Simulation summary

compound, symmetry, method, volume of the conventional unit cell (Z = 4) [Å³], volume per atom [Å³]
thallium molybdenum selenide Tl₂MoSe₄, Pnma, DFT (r2SCAN), 886.8, 31.67